Calculated properties

LiIr3 [Imm2]; r²SCAN, intrinsic part, bands filled at 300 K; SHC for spin along the spin-current direction (r2SCAN) 226 ħ/e S/cm; r2SCAN SHC 202 ħ/e S/cm
rock salt BiY; r²SCAN, intrinsic part, bands filled at 300 K; SHC for spin along the spin-current direction (r2SCAN) 0 ħ/e S/cm; r2SCAN SHC 14 ħ/e S/cm